DFT (PBEsol) run on BaGa3AlThN6 (P1) finished: unit cell volume = 166.8 Å³, number of atoms in the cell = 12